DFT results

crystal & space group & method & largest Pockels coefficient [pm/V] & largest n3r [pm/V] & largest n3r over the permittivity along the field [pm/V] \\
\hline
tetragonal BeSiP$_2$ & I$\bar{4}$2d & r2SCAN meta-GGA & 0.93 & 23.7 & 2.41 \\
rhombohedral Bi$_2$MgSnO$_6$ & R3 & r2SCAN meta-GGA & 18.5 & 214 & 7.00 \\
ScIn(AsO4)2 & I-4m2 & r2SCAN meta-GGA & 1.87 & 14.0 & 1.34 \\
Mg4CdS5 & I-4m2 & r2SCAN meta-GGA & 0.74 & 6.03 & 0.89 \\
rhombohedral Zn$_3$Ga$_2$Se$_6$ & R3 & r2SCAN meta-GGA & 3.97 & 67.2 & 6.54 \\
tetragonal LaZn$_2$PN$_4$ & I$\bar{4}$2m & r2SCAN meta-GGA & 1.94 & 31.8 & 1.78 \\
tetragonal MgHfWO$_6$ & P4$_2$nm & r2SCAN meta-GGA & 5.68 & 62.8 & 2.29 \\
monoclinic SmZrF$_7$ & P2$_1$ & r2SCAN meta-GGA & 0.56 & 1.87 & 0.24 \\
orthorhombic BaSrMgAsP & Cmc2$_1$ & r²SCAN and r²SCAN+rVV10 & 4.17 & 87.4 & 5.98 \\
tetragonal Zn$_4$BeS$_5$ & I$\bar{4}$m2 & r2SCAN meta-GGA & 1.53 & 18.9 & 2.24 \\
orthorhombic Sr(OH)$_2$·H$_2$O & Pmc2$_1$ & r²SCAN and r²SCAN+rVV10 & 0.59 & 2.44 & 0.36 \\